DFT results

[r²SCAN + SOC] Sr2FeGa3 (P63/mmc): magnetocrystalline anisotropy K = -0.32 MJ/m³, magnetocrystalline energy = -0.27 meV per magnetic atom
[r²SCAN + SOC] FeMoP2 (P6_3/mmc, hexagonal): magnetocrystalline anisotropy K = -1.39 MJ/m³, magnetocrystalline energy = -0.47 meV per magnetic atom
[r²SCAN + SOC] Ga2Ru3Cr (P4/mmm, tetragonal): magnetocrystalline anisotropy K = 1.18 MJ/m³, magnetocrystalline energy = 0.59 meV per magnetic atom, anisotropy field Ba = 14 T, magnetic hardness parameter = 5.77, theoretical limit of the magnetic energy product (BH)_max = 9 kJ/m³, magnetization due to electron spin = 0.21 T
[r²SCAN + SOC] Pt3Pd3Rh2 (Immm, orthorhombic): magnetocrystalline anisotropy K = 0.82 MJ/m³, magnetocrystalline energy = 0.31 meV per magnetic atom, anisotropy field Ba = 4.7 T, magnetic hardness parameter = 2.31, theoretical limit of the magnetic energy product (BH)_max = 39 kJ/m³, magnetization due to electron spin = 0.44 T
[r²SCAN + SOC] FeBaRb2O4 (I-4, tetragonal): magnetocrystalline anisotropy K = 0.85 MJ/m³, magnetocrystalline energy = 0.84 meV per magnetic atom
[r²SCAN + SOC] manganese silicon telluride (Mn3Si2Te6) (P-31c, trigonal): magnetocrystalline anisotropy K = -0.86 MJ/m³, magnetocrystalline energy = -0.54 meV per magnetic atom, magnetization due to electron spin = 0.19 T
[r²SCAN + SOC] Pt3Ni2 (R-3m, rhombohedral): magnetocrystalline anisotropy K = 5.88 MJ/m³, magnetocrystalline energy = 1.3 meV per magnetic atom
[r²SCAN + SOC] Cu2Ni9Cr (P4/mmm, tetragonal): magnetocrystalline anisotropy K = 0.094 MJ/m³, anisotropy field Ba = 0.39 T, magnetic hardness parameter = 0.57, theoretical limit of the magnetic energy product (BH)_max = 73 kJ/m³, magnetization due to electron spin = 0.60 T